{"formula": "Sc3Mg2Ag", "sg": "P4/mmm", "xc": "r²SCAN", "shear modulus μ [GPa]": 32.1, "Young's modulus E [GPa]": 81.8, "Poisson's ratio σ": 0.27, "ρ [g/cc]": 3.65, "hydrostatic bulk modulus [GPa]": 59.5, "universal elastic anisotropy index": 2.3}
{"formula": "ThFe₂Co₃", "sg": "Cmmm, orthorhombic", "xc": "r²SCAN", "shear modulus μ [GPa]": 41, "Young's modulus E [GPa]": 111}
{"formula": "Sc3S2", "sg": "R-3m", "xc": "r²SCAN", "shear modulus μ [GPa]": 48.4, "Young's modulus E [GPa]": 123, "Poisson's ratio σ": 0.27, "ρ [g/cc]": 3.38, "hydrostatic bulk modulus [GPa]": 88.5, "universal elastic anisotropy index": 1.1}
{"formula": "HfTaO₃N", "sg": "P2₁, monoclinic", "xc": "r²SCAN", "shear modulus μ [GPa]": 119, "Young's modulus E [GPa]": 306, "Poisson's ratio σ": 0.29, "ρ [g/cc]": 10.5, "hydrostatic bulk modulus [GPa]": 239, "universal elastic anisotropy index": 0.34}
{"formula": "La₂TiVS₆", "sg": "P2₁/c, monoclinic", "xc": "r²SCAN", "shear modulus μ [GPa]": 41.3, "Young's modulus E [GPa]": 106, "Poisson's ratio σ": 0.29, "ρ [g/cc]": 4.47, "hydrostatic bulk modulus [GPa]": 82.2, "universal elastic anisotropy index": 0.39}
{"formula": "Hf₃CAs", "sg": "Cmcm, orthorhombic", "xc": "r²SCAN", "shear modulus μ [GPa]": 104, "Young's modulus E [GPa]": 260, "Poisson's ratio σ": 0.25, "ρ [g/cc]": 12.5, "hydrostatic bulk modulus [GPa]": 169, "universal elastic anisotropy index": 0.43}
{"formula": "Cu3InCr8S16", "sg": "R3m", "xc": "r²SCAN", "shear modulus μ [GPa]": 39.8, "Young's modulus E [GPa]": 105, "Poisson's ratio σ": 0.32, "ρ [g/cc]": 4.14, "hydrostatic bulk modulus [GPa]": 94.6, "universal elastic anisotropy index": 0.11}
{"formula": "Fe12O13", "sg": "P1", "xc": "r2SCAN+U", "shear modulus μ [GPa]": 66.9, "Young's modulus E [GPa]": 176, "Poisson's ratio σ": 0.32, "ρ [g/cc]": 5.60, "hydrostatic bulk modulus [GPa]": 161, "universal elastic anisotropy index": 0.08}
{"formula": "luzonite-type In₀.₂₅Ga₀.₇₅As", "xc": "r2SCAN+rVV10", "shear modulus μ [GPa]": 41, "Young's modulus E [GPa]": 103}
{"formula": "La3Re2O9", "sg": "P-1", "xc": "r²SCAN", "shear modulus μ [GPa]": 61.5, "Young's modulus E [GPa]": 162, "Poisson's ratio σ": 0.31, "ρ [g/cc]": 7.95, "hydrostatic bulk modulus [GPa]": 143, "universal elastic anisotropy index": 0.17}
{"formula": "Ba₂Cd₃Bi₄", "sg": "Cmce, orthorhombic", "xc": "r2SCAN+rVV10", "shear modulus μ [GPa]": 19, "Young's modulus E [GPa]": 50}
{"formula": "Fe₄Ge", "sg": "P1̄, triclinic", "xc": "r²SCAN", "shear modulus μ [GPa]": 72.1, "Young's modulus E [GPa]": 189, "Poisson's ratio σ": 0.31, "ρ [g/cc]": 8.11, "hydrostatic bulk modulus [GPa]": 167, "universal elastic anisotropy index": 2.1}